Calculated properties

Formula	Symmetry	Functional	Remark	Pressure coefficient of the highest-frequency mode [cm-1/GPa]	Mode gamma of the highest-energy phonon	Lowest mode gamma of vibrations at 50 cm-1 or higher	Elastic bulk modulus [GPa]
LiSbF4	P213	r2SCAN	-	7.2	0.46	0.15	37
CaBi2O5	Cmcm	r2SCAN	In frozen waves, with the same functional and other k-points, the mode nearest to the one at 1i cm⁻¹ lies at 33, so that frequency is doubtful	7.8	1.42	-1.9	104
Cd4ZnO5	R3m	r2SCAN	-	6.8	1.35	-2.1	109
Ba4 Mn1 O8 Ru1	Cmmm	r2SCAN+U	-	7.0	1.08	0.03	106